First-principles data

Formula; Symmetry; Method; Result
Ca2Cu3Si; Cm; r²SCAN; "average Bader charge of Ca 1.35 e; average Bader charge of Cu -0.63 e; average Bader charge of Si -0.82 e"
C12H10Cl2N2O2; P-1; r2SCAN+rVV10; "E above hull 356 meV/atom; energy of cohesion 4.91 eV/atom; volumetric mass density 1.58 g/cm3"